RhCo (Imma); DFT (LDA) (remark: doubtful); unit cell volume (16 atoms): 185.4 Å³
Co3V2 (I4/mmm, #139); MACE-MPA-0 (machine-learned potential); conventional cell volume (Z = 2): 114.4 Å³
CHf3O2 (I4/mmm, #139); BEEF-vdW; conventional cell volume: 147.3 Å³; number of atoms in the cell: 12
AlB6BiO18Sr6 (R-3, #148); DFT (r2SCAN); volume of the conventional unit cell (hexagonal axes): 1186 Å³; number of atoms in the cell: 96
Hf5Sn3 (P63/mcm, #193); DFT (r2SCAN); unit-cell volume: 348.3 Å³; number of formula units Z: 2
CuPt-ordered AsGa2P (R3m, #160); PW91; volume of the conventional unit cell (hexagonal axes, 12 atoms): 270.4 Å³
Ag2HfMgO4 (Pbcn, #60); DFT (r2SCAN); volume of the conventional unit cell (32 atoms): 432.6 Å³
I6KPu2 (P-31m, #162); r²SCAN+U; unit cell volume (Z = 1): 436.6 Å³
HgTe (P3221); LDA+SOC; cell volume (Z = 3): 170.5 Å³
BaIrO3 (Pm-3m); rVV10; unit cell volume (5 atoms): 68.20 Å³; volume per atom: 13.64 Å³
MgPSr3 (Pm-3m, #221); DFT (r2SCAN); unit cell volume: 207.5 Å³; number of formula units Z: 1
Al2AsBi (P-4m2, #115); DFT (r2SCAN); unit cell volume (4 atoms): 108.6 Å³